First-principles data

Crystal, Symmetry, System, Method, Result, observed
SiO₂ (100) surface, I4̄3m, "a half-occupied layer of O termination above Si, from the bulk band edges", HSE06, surface EA 4.08 eV, "SiO2 (amorphous): surface electron affinity = 0.9 eV (300 K, approximate)"
MnPtAl, P63/mmc, -, r²SCAN, crystal density 10.30 g/cc; energy relative to competing phases -14 meV per atom; cohesion energy 5.00 eV atom⁻¹; DOS at the Fermi level 0.31 per eV per atom, -
2H-CuCrO₂, -, at 600 K, r2SCAN+U, 100 × F_cubic/F_harmonic at classical thermal displacements 23; four-phonon share of heat-carrying phonon scattering in per cent 22; Wigner coherence term as a percentage of total κL 1, -
SrNpTaO₆, P3̄1c, -, r²SCAN, electron effective mass in the ab plane 5.0 m_e, -